1. zinc indium gallium oxide (ZnInGaO<sub>4</sub>) [R3m], Er atom occupying an In lattice site, defect formation energy minimized over growth conditions: r2SCAN with HSE06 band edges (remark: further charges may be stable) formation energy with Fermi level at valence band top (charge 0) 0.40 eV
2. Cu2MgSiS4 [Pmn21], N on S's site, site 2a at 0 0.7 0.34, in the growth that favours it most: r2SCAN with HSE06 band edges (remark: further charges may be stable) formation energy with Fermi level at valence band top (charge 0) 2.44 eV, formation energy with Fermi level at valence band top (charge -1) 3.21 eV
3. BaCu2O2 [I41/amd], Cu on Ba's site, in the growth that favours it most: r2SCAN with HSE06 band edges formation energy with Fermi level at valence band top (charge -2) 4.89 eV, formation energy with Fermi level at valence band top (charge -3) 7.50 eV
4. ordered In₁.₅Al₀.₅O₃ [R3̄, #148], fluorine dopant on an oxygen site (F_O), 18f site at (0.02, 0.2, 0.4), most favorable growth conditions for the defect: r2SCAN with HSE06 band edges (remark: further charges may be stable) formation energy with Fermi level at valence band top (charge +1) -2.77 eV, formation energy with Fermi level at valence band top (charge 0) 0.53 eV
5. calcium scandium oxide (CaSc₂O₄) [Fd3̄m, #227], scandium self-interstitial (Scᵢ), in the growth environment that most promotes this defect: r2SCAN with HSE06 band edges (remark: further charges may be stable) formation energy with Fermi level at valence band top (charge +3) -10.87 eV, formation energy with Fermi level at valence band top (charge +2) -6.30 eV
6. yttrium scandium indium sulfide (Y₂ScInS₆) [R3, #146], tin dopant on an indium site (Sn_In), in the growth environment that most promotes this defect: r2SCAN with HSE06 band edges formation energy with Fermi level at valence band top (charge +1) -1.28 eV, formation energy with Fermi level at valence band top (charge 0) 0.43 eV, formation energy with Fermi level at valence band top (charge -1) 2.18 eV
7. BaGe4O9 [P321], F on O's site, site 6g at 0.11 0.79 0.69, in the growth that favours it most: r2SCAN with HSE06 band edges (remark: The perfect crystal gains by a distortion that a defect or a carrier set off in another calculation, so it is probably unstable at 0 K, and these numbers are for the undistorted form) formation energy with Fermi level at valence band top (charge +1) -2.21 eV, formation energy with Fermi level at valence band top (charge -1) 5.54 eV
8. thallium platinum selenide (TlPt₂Se₃) [P3̄m1, #164], thallium vacancy (V_Tl), in the growth environment that most promotes this defect: r2SCAN with HSE06 band edges formation energy with Fermi level at valence band top (charge 0) 0.44 eV, formation energy with Fermi level at valence band top (charge -1) 0.45 eV
9. orthorhombic Y₂W₃O₁₂, chlorine dopant on an oxygen site (Cl_O), position 8d, fractional coordinates 0.16, 0.14, 0.21, growth limit with the lowest E_form for this defect: r2SCAN with HSE06 band edges formation energy with Fermi level at valence band top (charge +1) -1.96 eV, formation energy with Fermi level at valence band top (charge 0) 2.21 eV, formation energy with Fermi level at valence band top (charge -1) 7.46 eV
10. SrZnO2 [Pnma], F on O's site, site 4c at 0.26 0.25 0.46, in the growth that favours it most: r2SCAN with HSE06 band edges formation energy with Fermi level at valence band top (charge +1) -1.51 eV, formation energy with Fermi level at valence band top (charge -1) 5.87 eV
11. Mg₂GeO₄ [Imma, #74], lithium dopant on a magnesium site (Li_Mg), Wyck. 4e, frac. coords 0 0.25 0.64, defect's lowest-energy growth limit: r2SCAN with HSE06 band edges (remark: further charges may be stable) formation energy with Fermi level at valence band top (charge 0) 1.56 eV, formation energy with Fermi level at valence band top (charge -1) 3.22 eV
12. Cs(NH₃)NH₂ [Pnma, #62], calcium dopant on a cesium site (Ca_Cs), Δμ from equilibrium with the host's decomposition products: r2SCAN with HSE06 band edges formation energy with Fermi level at valence band top (charge +1) -1.51 eV, formation energy with Fermi level at valence band top (charge 0) 2.15 eV
13. ordered ZnTe₀.₅Se₀.₅ [I4̄2d, #122], fluorine dopant on a tellurium site (F_Te), in the growth environment that most promotes this defect: r2SCAN+rVV10 with HSE06 band edges formation energy with Fermi level at valence band top (charge +1) 0.42 eV, formation energy with Fermi level at valence band top (charge 0) 2.39 eV, formation energy with Fermi level at valence band top (charge -1) 3.31 eV, formation energy with Fermi level at valence band top (charge -2) 5.98 eV, formation energy with Fermi level at valence band top (charge -3) 8.74 eV
14. Ba₃Al(BO₃)₃ [R3̄, #148], magnesium dopant on an aluminum site (Mg_Al), 3a site, fractional coordinates 0, 0, 0, growth limit where the defect forms most readily: r2SCAN with HSE06 band edges (remark: further charges may be stable) formation energy with Fermi level at valence band top (charge +1) 1.90 eV, formation energy with Fermi level at valence band top (charge 0) 1.10 eV, formation energy with Fermi level at valence band top (charge -1) 2.33 eV
15. ordered Cd₀.₅Zn₀.₅Se [P4̄m2, #115], selenium-on-cadmium antisite defect (Se_Cd), in the growth environment that most promotes this defect: r2SCAN+rVV10 with HSE06 band edges (remark: further charges may be stable) formation energy with Fermi level at valence band top (charge +2) 0.91 eV, formation energy with Fermi level at valence band top (charge +1) 1.00 eV, formation energy with Fermi level at valence band top (charge 0) 1.47 eV, formation energy with Fermi level at valence band top (charge -1) 3.13 eV, formation energy with Fermi level at valence band top (charge -2) 4.77 eV
16. cadmium beryllium telluride (Cd₃BeTe₄) [I4̄2m, #121], lithium dopant on a cadmium site (Li_Cd), 2a site, fractional coordinates 0, 0, 0, growth limit where the defect forms most readily: r2SCAN+rVV10 with HSE06 band edges formation energy with Fermi level at valence band top (charge 0) 0.86 eV, formation energy with Fermi level at valence band top (charge -1) 0.92 eV
17. BaCaO2 [Pnma], Ca on Ba's site, in the growth that favours it most: r2SCAN with HSE06 band edges formation energy with Fermi level at valence band top (charge +2) 0.21 eV, formation energy with Fermi level at valence band top (charge +1) 0.21 eV, formation energy with Fermi level at valence band top (charge 0) 0.86 eV
18. Sr₅CaAl₂O₈F₂ [Fmm2, #42], fluorine vacancy (V_F), in the growth environment that most promotes this defect: r2SCAN with HSE06 band edges formation energy with Fermi level at valence band top (charge +1) -2.64 eV, formation energy with Fermi level at valence band top (charge 0) 0.86 eV, formation energy with Fermi level at valence band top (charge -1) 5.67 eV
19. gamma-TaON, cobalt dopant on a tantalum site (Co_Ta), 4i, frac. coords. 0.19 0 0.8, growth conditions minimizing the defect's E_form: r2SCAN with HSE06 band edges formation energy with Fermi level at valence band top (charge +2) 5.00 eV, formation energy with Fermi level at valence band top (charge +1) 5.21 eV, formation energy with Fermi level at valence band top (charge 0) 5.96 eV, formation energy with Fermi level at valence band top (charge -1) 7.09 eV, formation energy with Fermi level at valence band top (charge -2) 8.62 eV, formation energy with Fermi level at valence band top (charge -3) 10.65 eV
20. cesium terbium zinc selenide (CsTbZnSe₃) [Cmcm, #63], terbium-on-zinc antisite defect (Tb_Zn), in the growth environment that most promotes this defect: r2SCAN+rVV10 with HSE06 band edges (remark: further charges may be stable) formation energy with Fermi level at valence band top (charge +1) 0.08 eV, formation energy with Fermi level at valence band top (charge -1) 5.36 eV
21. calcium magnesium tungsten oxide (Ca₂MgWO₆) [P2₁/c, #14], fluorine dopant on an oxygen site (F_O), Wyck. 4e, frac. coords 0.26 0.72 0.45, defect's lowest-energy growth limit: r2SCAN with HSE06 band edges (remark: further charges may be stable) formation energy with Fermi level at valence band top (charge +1) -3.07 eV, formation energy with Fermi level at valence band top (charge 0) 0.73 eV
22. B1 LaP, calcium dopant on a lanthanum site (Ca_La), in the growth environment that most promotes this defect: r2SCAN+rVV10 with HSE06 band edges formation energy with Fermi level at valence band top (charge 0) 0.77 eV, formation energy with Fermi level at valence band top (charge -1) 0.77 eV
23. BaZnAsF [P4/nmm, #129], zinc-on-barium antisite defect (Zn_Ba), in the growth environment that most promotes this defect: r2SCAN with HSE06 band edges formation energy with Fermi level at valence band top (charge 0) 2.44 eV, formation energy with Fermi level at valence band top (charge -1) 3.27 eV, formation energy with Fermi level at valence band top (charge -2) 4.21 eV
24. orthorhombic CaBi₂Ta₂O₉, dysprosium dopant on a calcium site (Dy_Ca), in the growth environment that most promotes this defect: r2SCAN with HSE06 band edges (remark: further charges may be stable) formation energy with Fermi level at valence band top (charge +1) -2.62 eV
25. chalcopyrite BeSiAs₂, silicon self-interstitial (Siᵢ), in the growth environment that most promotes this defect: r2SCAN with HSE06 band edges formation energy with Fermi level at valence band top (charge +2) 2.94 eV, formation energy with Fermi level at valence band top (charge +1) 3.90 eV, formation energy with Fermi level at valence band top (charge 0) 4.62 eV, formation energy with Fermi level at valence band top (charge -1) 6.14 eV, formation energy with Fermi level at valence band top (charge -2) 7.91 eV
26. Li2In2SiSe6 [Cc], In on Si's site, in the growth that favours it most: r2SCAN+rVV10 with HSE06 band edges formation energy with Fermi level at valence band top (charge +1) 1.25 eV, formation energy with Fermi level at valence band top (charge 0) 1.82 eV, formation energy with Fermi level at valence band top (charge -1) 2.46 eV
27. TlCd(NO2)3 [R3], O vacancy, site 9b at 0.11 0.38 0.43, in equilibrium with the phases into which the crystal would decompose: r2SCAN with HSE06 band edges formation energy with Fermi level at valence band top (charge +2) 0.16 eV, formation energy with Fermi level at valence band top (charge +1) 0.27 eV, formation energy with Fermi level at valence band top (charge 0) 1.96 eV, formation energy with Fermi level at valence band top (charge -1) 5.17 eV, formation energy with Fermi level at valence band top (charge -2) 9.11 eV
28. CaB₂C₂ [I4/mcm, #140], interstitial hydrogen (Hᵢ), in the growth environment that most promotes this defect: r2SCAN with HSE06 band edges formation energy with Fermi level at valence band top (charge +1) 0.54 eV, formation energy with Fermi level at valence band top (charge 0) 1.51 eV, formation energy with Fermi level at valence band top (charge -1) 2.69 eV
29. AuGeAs [C2, #5], sulfur dopant on an arsenic site (S_As), in the growth environment that most promotes this defect: r2SCAN with HSE06 band edges formation energy with Fermi level at valence band top (charge +1) 0.28 eV, formation energy with Fermi level at valence band top (charge 0) 0.73 eV, formation energy with Fermi level at valence band top (charge -1) 1.53 eV
30. scandium indium sulfide (ScInS₃) [Cmc2₁, #36], interstitial hydrogen (Hᵢ), in the growth environment that most promotes this defect: r2SCAN+rVV10 with HSE06 band edges (remark: further charges may be stable) formation energy with Fermi level at valence band top (charge +1) -0.32 eV, formation energy with Fermi level at valence band top (charge -1) 3.50 eV
31. calcium zirconium oxide (Ca₂Zr₃O₈) [C2/m, #12], chlorine dopant on an oxygen site (Cl_O), 4i, frac. coords. 0.4 0 0.57, growth conditions minimizing the defect's E_form: r2SCAN with HSE06 band edges (remark: further charges may be stable) formation energy with Fermi level at valence band top (charge +1) -3.26 eV, formation energy with Fermi level at valence band top (charge 0) 1.39 eV, formation energy with Fermi level at valence band top (charge -1) 7.16 eV
32. Rb2Se2 [P-62m], Sb on Se's site, site 4h at 1/3 2/3 0.2, in the growth that favours it most: r2SCAN+rVV10 with HSE06 band edges formation energy with Fermi level at valence band top (charge +1) 1.94 eV, formation energy with Fermi level at valence band top (charge 0) 2.62 eV